Calculated properties

[PBEsol+DMFT] Nb2C (space group P-3m1), +1% biaxial strain in the (11-20) plane: Sommerfeld constant = 2.763 mJ/(mol K²) [lab value: unstrained NbC0.5 (alloy, orthorhombic): Sommerfeld coefficient = 0.839 mJ/(mol K²)]
[PBEsol+DMFT] V6FeIr (space group Pm-3): Sommerfeld constant = 16.016 mJ/(mol K²)
[PBEsol+DMFT] La₂Co (space group R-3m), constrained to the La₂Rh lattice: Sommerfeld constant = 8.286 mJ/(mol K²)
[PBEsol+DMFT] TiSn₃S₄Te₄ (space group C2): Sommerfeld constant = 8.54 mJ/(mol K²)